Crystal, Symmetry, Case, Method, Remark, Result, experiment
cesium silver iodide (CsAgI₂), "C2/c, no. 15", -, r2SCAN, -, G 4 GPa; Young's modulus E 11 GPa, -
sodium cobalt protactinium oxide (NaCoPaO₄), "Imma, no. 74", -, r²SCAN+U, -, energy above the ground-state hull 95 meV per atom; mass per unit volume 6.33 g/cm3; formation energy with SOC -2.705 eV/atom, -
GeI₂/GaTe bilayer, -, -, r²SCAN+rVV10 with HSE06 band edges, this method failed a lab check: barrier for holes, VBM of GaTe relative to GeI₂ 0.633 eV, -
RbSO2F, P21/m, "(001) surface, ending in 2 O over Rb", r2SCAN, -, surface energy γ 0.13 J m-2, -
α-aluminum(III) oxide, "R-3c, no. 167", vacancy-vacancy pair (V_O–V_O), r2SCAN, -, metastable (4+/3+) defect level above the top of the valence band 2.36 eV; metastable (3+/2+) defect level above the top of the valence band 1.91 eV, -
Pb3S2F2, I213, -, r2SCAN, -, average volume per atom 26.7 Å³ per atom, -
"cubic InSb(110) on top of cubic BaSnO₃(110), coincidence cell 2", -, -, r²SCAN+rVV10 with HSE06 band edges, -, VBM of InSb relative to BaSnO₃ 2.32 eV; CBM of InSb relative to BaSnO₃ -0.177 eV, -
Nb₂Se/CdS(0001) interface, -, -, r²SCAN with HSE06 band edges, this method failed its lab check, Ec − EF at the interface -0.21 eV; EF − Ev at the interface 2.38 eV, -
Y₂Sc₃Ru₄ intermetallic, "I4/mmm, no. 139", -, r2SCAN, -, surface energy γ of the lowest-energy face in its most stable termination 0.68 J m-2; work function ϕ of the energetically favoured termination of the easiest-to-form crystal face 2.83 eV, -
calcium platinum phosphide (Ca₂Pt₈P), "Amm2, no. 38", -, r2SCAN, -, partial DOS of Ca 3d states at EF per eV and Ca atom 0.093; partial DOS of Pt 5d states at EF per eV and Pt atom 0.40; partial DOS of P 3p states at EF per eV and P atom 0.21, -
LaK₂AtO₆, "Fm-3m, no. 225", -, r2SCAN, -, avg. Bader vol. (K) 19.1 Å^3; avg. Bader vol. (La) 18.2 Å^3; avg. Bader vol. (At) 11.1 Å^3; avg. Bader vol. (O) 16.1 Å^3, -
Na₄Fe(P₃O₉)₂·2H₂O, "P-1, no. 2", -, r²SCAN+U, the magnetic order is undecided, maximum local magnetic moment 3.50 μB; volume magnetization μ0M 0.11 T; energy by which FM order is favored over the best competing order 0.0 meV per magnetic atom, -
CuInHfS3, P21/m, -, r2SCAN, -, G 17.2 GPa; Young's modulus E 45.3 GPa; Poisson coefficient 0.31; mass per unit volume 5.74 g/cm3; bulk modulus 36.5 GPa; universal elastic anisotropy index 5.7, -
tetragonal hafnium(IV) oxide, -, +1.8% shear strain between [001] and [110], MS-B86bl, -, theoretical bandgap energy 5.00 eV, unstrained HfO2 (amorphous): band gap 5.7 eV (electron energy loss spectroscopy)
glassy Y₀.₈₆La₀.₀₈Al₀.₀₆O₁.₅, -, -, r²SCAN+rVV10, a learned potential made the glass, "cv (harmonic, 100 K) 0.191 J g⁻¹ K⁻¹; cv (harmonic, 150 K) 0.290 J g⁻¹ K⁻¹; cv (harmonic, 200 K) 0.362 J g⁻¹ K⁻¹; cv (harmonic, 250 K) 0.411 J g⁻¹ K⁻¹; cv (harmonic, 300 K) 0.444 J g⁻¹ K⁻¹; cv (harmonic, 400 K) 0.485 J g⁻¹ K⁻¹", -
"junction between In₀.₄₃₇₅Al₀.₄₃₇₅Ga₀.₁₂₅As₀.₈₇₅P₀.₁₂₅ and Zn₀.₅₆₂₅Cd₀.₄₃₇₅S₀.₃₇₅Te₀.₆₂₅, strained to InP (110)", -, -, HSE06 with spin–orbit coupling, this method failed a lab check: barrier for electrons, CBM of Zn₀.₅₆₂₅Cd₀.₄₃₇₅S₀.₃₇₅Te₀.₆₂₅ relative to In₀.₄₃₇₅Al₀.₄₃₇₅Ga₀.₁₂₅As₀.₈₇₅P₀.₁₂₅ 0.112 eV, -